We ran r2SCAN with HSE06's shift on Ge30Se31S39 glass (at.%) (remark: a learned potential made the glass) and found that its refractive index at 1550 nm is 2.204. When amorphous In18Ge14Se68 is calculated with r2SCAN with HSE06's shift (remark: a learned potential made the glass), the refractive index at 1550 nm is 2.622. We ran r2SCAN with HSE06's shift on Ge27Se14S59 glass (at.%) (remark: a learned potential made the glass) and found that its refractive index at 1550 nm is 2.157. We ran r2SCAN with HSE06's shift on Ge36As13Te51 glass (at.%) (remark: a learned potential made the glass) and found that its refractive index at 1550 nm is 4.453.